Computed values

## Sr-Mg-Al compound Sr4Mg3Al (P4/mmm)
r²SCAN results
interband ε2 (0.5 eV): 66
interband ε2 (0.75 eV): 26
interband ε2 (1 eV): 14
interband ε2 (1.25 eV): 14
interband ε2 (1.5 eV): 11
interband ε2 (2 eV): 12

## Ba2Fe3O8 (P-1)
r2SCAN+U results
energy above hull: 54 meV/atom
density: 5.18 g/cm³

## calcium tin phosphide (Ca2SnP) (Cmcm)
HSE06 results
calculated band gap: 0.00 eV

## NiAu4Zn5 (P4/mmm)
r²SCAN results
shear modulus: 25.1 GPa
Young's modulus: 71.0 GPa
Poisson ratio: 0.42
density: 13.2 g/cm³
hydrostatic bulk modulus: 141 GPa
universal anisotropy index: 10

## lanthanum titanium oxide (La2Ti2O7), (110)-oriented film, roughly 12 angstroms thick, using the ordered phase's crystallographic axes, outermost oxygen atoms replaced by sulfur
HSE06 results
electron affinity: 2.77 eV

## tetragonal SnO, Ga_Sn-Ga_Sn
r²SCAN results
transition level above valence band (+2/0): 0.03 eV
transition level above valence band (0/-2): 0.36 eV

## KBaSF (P4/nmm)
PET-MAD-S 1.6 (machine-learned potential) results
shear modulus (Hill average): 16.51 GPa
Young's modulus (Hill average): 42.75 GPa
elastic constant C11: 66.82 GPa
elastic constant C12: 11.81 GPa
elastic constant C13: 24.73 GPa
elastic constant C33: 56.00 GPa

## manganese scandium sulfide (Mn5Sc2S8) (I4/mmm), (110) facet
r²SCAN results
surface energy: 0.49 J/m²